First-principles data

AlI3 [P2_1/c]; r2SCAN+rVV10, corrected for spin-orbit coupling; calculated band gap 3.2 eV
Cs5AgSb2 [R-3m]; r2SCAN+rVV10 shifted to the HSE06 gap; refractive index at 589 nm (across c) 3.17; refractive index at 589 nm (along c) 3.85
In on GaN(0001); DFT-r2SCAN; interface energy 1.00 J/m²
Mg4PtSn3 [P4/mmm]; DFT-r2SCAN; bulk modulus 58 GPa